DFT results

| Compound | Space group | Method | Remark | Result |
|---|---|---|---|---|
| AsCu2K4Sb | No. 38 | r2SCAN+rVV10 | - | formation enthalpy -0.42 eV atom⁻¹ |
| Ba2PtSn3 | No. 25 | r2SCAN | - | bulk elastic modulus 43 GPa |
| Heusler AlCo2Ti | No. 225 | r2SCAN | - | DOS near EF (about ±0.2 eV) 0.294 states/eV per atom; mean magnitude of the group velocity on the Fermi surface 4.629 10⁵ m/s; spin polarisation near the Fermi level 98.97 %; G_VRH 115.5 GPa; modulus of elasticity (Hill average) 287.2 GPa; elastic constant C11 307.1 GPa |
| Ru5Si2ZnZr2 | No. 127 | r2SCAN | - | Re εr at 633 nm wavelength 10; imaginary dielectric function ε2(633 nm) 24 |
| CuLa4 | No. 87 | r2SCAN | - | unscreened plasma frequency 3.03 eV; root-mean-square Fermi velocity 3.39 ×10⁵ m/s; resistivity–mean free path product (ρλ) 19.3 ×10⁻¹⁶ Ω m²; lowest plasma frequency ωp 3.00 eV; Drude plasma energy (maximum over directions) 3.08 eV; ρ × λ (best axis) 18.7 ×10⁻¹⁶ Ω m² |
| CoPd7 | No. 139 | PBEsol+DMFT | not the ground state | largest screened d-shell local moment in the paramagnetic phase 1.945 μ_B; largest instantaneous d-shell magnetic moment 2.023 μ_B |
| AgCl6CrNa | No. 5 | r2SCAN+U | - | separation of the two highest valence bands in the VBM spin channel 0.04 eV |
| ZrTi2Rh2In3 | Amm2 | r2SCAN | - | 11 component of the elastic stiffness tensor in Voigt notation 180 GPa; 12 component of the elastic stiffness tensor in Voigt notation 88.9 GPa; 13 component of the elastic stiffness tensor in Voigt notation 87.2 GPa; 22 component of the elastic stiffness tensor in Voigt notation 218 GPa; 23 component of the elastic stiffness tensor in Voigt notation 110 GPa; 33 component of the elastic stiffness tensor in Voigt notation 214 GPa |